DFT results

Nb₂VRh in P4/mmm, tetragonal by rSCAN -> cell volume 62.77 Å³, number of atoms in the cell 4